Calculated properties

PBE run on TmRhTe (F-43m) finished: volume of the conventional unit cell (12 atoms) = 271.3 Å³